{"formula": "alpha-trimagnesium diarsenide", "case": "V_Mg, in the growth that favours it most", "xc": "r2SCAN with HSE06 band edges", "defect formation energy at the valence band maximum (q = -1) [eV]": 2.97, "defect formation energy at the valence band maximum (q = -2) [eV]": 3.89}
{"formula": "CdTe₂Zn", "sg": "#8", "case": "In_Cd, site 2a at 0 0 0, in the growth that favours it most", "xc": "r2SCAN+rVV10 with HSE06 band edges", "defect formation energy at the valence band maximum (q = +1) [eV]": -0.69, "defect formation energy at the valence band maximum (q = -1) [eV]": 2.64}
{"formula": "Al₃GaP₄", "sg": "#215", "case": "V_Al, in the growth that favours it most", "xc": "r2SCAN with HSE06 band edges", "remark": "further charges may be stable", "defect formation energy at the valence band maximum (q = +3) [eV]": 1.23, "defect formation energy at the valence band maximum (q = +2) [eV]": 2.06, "defect formation energy at the valence band maximum (q = +1) [eV]": 2.74, "defect formation energy at the valence band maximum (q = 0) [eV]": 3.95, "defect formation energy at the valence band maximum (q = -1) [eV]": 4.87, "defect formation energy at the valence band maximum (q = -2) [eV]": 6.23}
{"formula": "M'-LuTaO4", "sg": "P2/c", "case": "Lu vacancy, in the growth that favours it most", "xc": "r2SCAN with HSE06 band edges", "remark": "further charges may be stable", "defect formation energy at the valence band maximum (q = -3) [eV]": 10.56}
{"formula": "CsSe₃TmZn", "sg": "#63", "case": "Hᵢ, in the growth that favours it most", "xc": "r2SCAN+rVV10 with HSE06 band edges", "defect formation energy at the valence band maximum (q = +1) [eV]": 0.59, "defect formation energy at the valence band maximum (q = 0) [eV]": 2.70, "defect formation energy at the valence band maximum (q = -1) [eV]": 3.96}
{"formula": "NZP-type rubidium zirconium phosphate", "case": "Al_Zr, in the growth that favours it most", "xc": "r2SCAN with HSE06 band edges", "remark": "further charges may be stable", "defect formation energy at the valence band maximum (q = 0) [eV]": 1.88, "defect formation energy at the valence band maximum (q = -1) [eV]": 3.61}
{"formula": "P₂Sr", "sg": "#14", "case": "C_P, site 4e at 0.16 0.69 0.33, in the growth that favours it most", "xc": "r2SCAN with HSE06 band edges", "defect formation energy at the valence band maximum (q = +1) [eV]": 2.10, "defect formation energy at the valence band maximum (q = 0) [eV]": 2.28, "defect formation energy at the valence band maximum (q = -1) [eV]": 3.15}
{"formula": "holmium orthoarsenate (HoAsO₄)", "sg": "#141", "case": "Cl_O, in the growth that favours it most", "xc": "r2SCAN with HSE06 band edges", "defect formation energy at the valence band maximum (q = +1) [eV]": -0.74, "defect formation energy at the valence band maximum (q = 0) [eV]": 3.05, "defect formation energy at the valence band maximum (q = -1) [eV]": 6.41}
{"formula": "YSbS3", "sg": "P21/m", "case": "Te on Sb's site, in the growth that favours it most", "xc": "r2SCAN+rVV10 with HSE06 band edges", "remark": "further charges may be stable", "defect formation energy at the valence band maximum (q = +1) [eV]": -0.05, "defect formation energy at the valence band maximum (q = 0) [eV]": 0.79, "defect formation energy at the valence band maximum (q = -1) [eV]": 1.62}
{"formula": "BiCu₂LaO₂Se₂", "sg": "#99", "case": "Zr_La, in the growth that favours it most", "xc": "r2SCAN with HSE06 band edges", "remark": "further charges may be stable", "defect formation energy at the valence band maximum (q = +1) [eV]": 1.48, "defect formation energy at the valence band maximum (q = 0) [eV]": 2.49}
{"formula": "AgInSeTe", "sg": "#9", "case": "Mg_In, in the growth that favours it most", "xc": "r2SCAN+rVV10 with HSE06 band edges", "defect formation energy at the valence band maximum (q = 0) [eV]": 1.21, "defect formation energy at the valence band maximum (q = -1) [eV]": 1.26}
{"formula": "Ag2Al2TeSe3", "sg": "C2", "case": "interstitial H, in the growth that favours it most", "xc": "r2SCAN+rVV10 with HSE06 band edges", "defect formation energy at the valence band maximum (q = +1) [eV]": 0.72, "defect formation energy at the valence band maximum (q = 0) [eV]": 2.17, "defect formation energy at the valence band maximum (q = -1) [eV]": 3.01}
{"formula": "β-carborundum", "case": "Ni_Si, in the growth that favours it most", "xc": "r2SCAN with HSE06 band edges", "defect formation energy at the valence band maximum (q = +2) [eV]": 2.92, "defect formation energy at the valence band maximum (q = +1) [eV]": 3.39, "defect formation energy at the valence band maximum (q = 0) [eV]": 4.30, "defect formation energy at the valence band maximum (q = -1) [eV]": 5.65, "defect formation energy at the valence band maximum (q = -2) [eV]": 8.43}
{"formula": "Br₇Cs₂Ge₂Rb", "sg": "#12", "case": "V_Ge, in equilibrium with the phases into which the crystal would decompose", "xc": "r2SCAN+rVV10 with HSE06 band edges", "remark": "further charges may be stable", "defect formation energy at the valence band maximum (q = -1) [eV]": 0.82, "defect formation energy at the valence band maximum (q = -2) [eV]": 1.20}
{"formula": "BCuS₂", "sg": "#122", "case": "Mg_Cu, in the growth that favours it most", "xc": "r2SCAN with HSE06 band edges", "defect formation energy at the valence band maximum (q = +1) [eV]": 0.35}
{"formula": "hexagonal GaInO₃", "sg": "#194", "case": "Si_Ga, in the growth that favours it most", "xc": "r2SCAN with HSE06 band edges", "defect formation energy at the valence band maximum (q = +1) [eV]": -2.28, "defect formation energy at the valence band maximum (q = 0) [eV]": 0.97}
{"formula": "HgNa₂O₂", "sg": "#139", "case": "Dy_Hg, in the growth that favours it most", "xc": "r2SCAN with HSE06 band edges", "remark": "further charges may be stable", "defect formation energy at the valence band maximum (q = +1) [eV]": 1.38}
{"formula": "BiO₃Zn", "sg": "#146", "case": "V_O, site 9b at 0.01 0.31 0.88, in equilibrium with the phases into which the crystal would decompose", "xc": "r2SCAN with HSE06 band edges", "remark": "further charges may be stable", "defect formation energy at the valence band maximum (q = +2) [eV]": -0.60, "defect formation energy at the valence band maximum (q = 0) [eV]": 0.91, "defect formation energy at the valence band maximum (q = -1) [eV]": 2.11, "defect formation energy at the valence band maximum (q = -2) [eV]": 3.12}
{"formula": "Sb2S3", "sg": "C2/m", "case": "Te on Sb's site, site 4i at 0.13 0 0.49, in the growth that favours it most", "xc": "r2SCAN+rVV10 with HSE06 band edges", "defect formation energy at the valence band maximum (q = +1) [eV]": -0.05, "defect formation energy at the valence band maximum (q = 0) [eV]": 1.14, "defect formation energy at the valence band maximum (q = -1) [eV]": 1.99}
{"formula": "silver metasilicate (Ag₂SiO₃)", "sg": "#19", "case": "Cr_Ag, site 4a at 0.1 0.13 0.62, in equilibrium with the phases into which the crystal would decompose", "xc": "r2SCAN with HSE06 band edges", "remark": "further charges may be stable", "defect formation energy at the valence band maximum (q = +2) [eV]": 2.17, "defect formation energy at the valence band maximum (q = +1) [eV]": 3.20}
{"formula": "majindeite (Mg₂Mo₃O₈)", "case": "Cr_Mg, site 2b at 1/3 2/3 0, in the growth that favours it most", "xc": "r2SCAN with HSE06 band edges", "remark": "further charges may be stable", "defect formation energy at the valence band maximum (q = +2) [eV]": -0.31, "defect formation energy at the valence band maximum (q = +1) [eV]": 0.45, "defect formation energy at the valence band maximum (q = 0) [eV]": 1.72, "defect formation energy at the valence band maximum (q = -1) [eV]": 3.72}
{"formula": "Mg₂S₄SeZn₃", "sg": "#119", "case": "Al_Mg, in the growth that favours it most", "xc": "r2SCAN with HSE06 band edges", "defect formation energy at the valence band maximum (q = +1) [eV]": -2.20, "defect formation energy at the valence band maximum (q = 0) [eV]": 1.28, "defect formation energy at the valence band maximum (q = -1) [eV]": 5.18}
{"formula": "kesterite AgCuSe₄SnZn", "case": "V_Ag, in the growth that favours it most", "xc": "r2SCAN+rVV10 with HSE06 band edges", "defect formation energy at the valence band maximum (q = 0) [eV]": 0.73, "defect formation energy at the valence band maximum (q = -1) [eV]": 0.76}
{"formula": "Sb2AsS2", "sg": "C2/m", "case": "Sb vacancy, site 4i at 0.05 0 0.33, in the growth that favours it most", "xc": "r2SCAN+rVV10 with HSE06 band edges", "remark": "further charges may be stable", "defect formation energy at the valence band maximum (q = +1) [eV]": 0.88, "defect formation energy at the valence band maximum (q = -1) [eV]": 2.02, "defect formation energy at the valence band maximum (q = -3) [eV]": 2.24}
{"formula": "AlLa₃O₆", "sg": "#36", "case": "Laᵢ, in the growth that favours it most", "xc": "r2SCAN with HSE06 band edges", "defect formation energy at the valence band maximum (q = +3) [eV]": -7.44, "defect formation energy at the valence band maximum (q = +2) [eV]": -3.26, "defect formation energy at the valence band maximum (q = +1) [eV]": 1.32, "defect formation energy at the valence band maximum (q = 0) [eV]": 6.09, "defect formation energy at the valence band maximum (q = -1) [eV]": 11.59}
{"formula": "Zr2SeS3", "sg": "C2/m", "case": "S on Se's site, in the growth that favours it most", "xc": "r2SCAN+rVV10 with HSE06 band edges", "defect formation energy at the valence band maximum (q = +2) [eV]": 0.80, "defect formation energy at the valence band maximum (q = 0) [eV]": -0.01}
{"formula": "defect chalcopyrite zinc gallium sulfide", "case": "Sᵢ, in the growth that favours it most", "xc": "r2SCAN with HSE06 band edges", "defect formation energy at the valence band maximum (q = -1) [eV]": 6.02, "defect formation energy at the valence band maximum (q = -2) [eV]": 8.76}
{"formula": "BaCuP₃Si₂", "sg": "#11", "case": "N_P, site 4f at 0.38 0.55 0.25, in the growth that favours it most", "xc": "r2SCAN with HSE06 band edges", "defect formation energy at the valence band maximum (q = 0) [eV]": 1.93}
{"formula": "AsCdNa", "sg": "#62", "case": "C_As, in the growth that favours it most", "xc": "r2SCAN with HSE06 band edges", "defect formation energy at the valence band maximum (q = 0) [eV]": 3.73, "defect formation energy at the valence band maximum (q = -1) [eV]": 3.78}
{"formula": "AlHf₂Pd₂Sb", "sg": "#122", "case": "C_Sb, in the growth that favours it most", "xc": "r2SCAN with HSE06 band edges", "defect formation energy at the valence band maximum (q = 0) [eV]": 6.57, "defect formation energy at the valence band maximum (q = -1) [eV]": 6.61}
{"formula": "R-niobia", "case": "Liᵢ, in the growth that favours it most", "xc": "r2SCAN with HSE06 band edges", "defect formation energy at the valence band maximum (q = +1) [eV]": -2.56, "defect formation energy at the valence band maximum (q = 0) [eV]": 1.15}
{"formula": "F₆SnSr", "sg": "#225", "case": "Fᵢ, in the growth that favours it most", "xc": "r2SCAN with HSE06 band edges", "defect formation energy at the valence band maximum (q = 0) [eV]": 1.90, "defect formation energy at the valence band maximum (q = -1) [eV]": 4.83}